GaFe (space group Pm-3m) was studied in PBEsol+DMFT, where its Sommerfeld coefficient equals 13.782 mJ/(mol K²).
TiSnS2Te2 (space group P3m1) was studied in PBEsol+DMFT, where its Sommerfeld coefficient equals 3.906 mJ/(mol K²).
Within PBEsol+DMFT, Ti2Zr2N3 (space group C2/m) is found to have a Sommerfeld coefficient of 6.622 mJ/(mol K²).
Within PBEsol+DMFT, Ti3CuAl2 (space group P4/mmm) is found to have a Sommerfeld coefficient of 13.536 mJ/(mol K²).
Within PBEsol+DMFT, MoCu (space group Pmmn) is found to have a Sommerfeld coefficient of 2.966 mJ/(mol K²).
D019 MoCo3 (space group P63/mmc) (-2% uniaxial strain along [1-100]) was studied in PBEsol+DMFT, where its Sommerfeld coefficient equals 17.840 mJ/(mol K²).
Within PBEsol+DMFT, TiAl5 (space group R-3c) is found to have a Sommerfeld coefficient of 10.986 mJ/(mol K²).
Within PBEsol+DMFT, Pt3Ni2In (space group P4/mmm) (lattice parameters set to Pt3Ni2Au values) is found to have a Sommerfeld coefficient of 43.902 mJ/(mol K²).
Co3PtCu4 (space group P2/m) was studied in PBEsol+DMFT, where its Sommerfeld coefficient equals 163.36 mJ/(mol K²).
Within PBEsol+DMFT, Zr2PdZn3In2 (space group P-4m2) is found to have a Sommerfeld coefficient of 7.968 mJ/(mol K²).
CaMo2O5 (space group P21/m) was studied in PBEsol+DMFT, where its Sommerfeld coefficient equals 10.480 mJ/(mol K²).
Within PBEsol+DMFT, TaVSi4 (space group P4/mmm) (1 + 1 superlattice) is found to have a Sommerfeld coefficient of 5.142 mJ/(mol K²).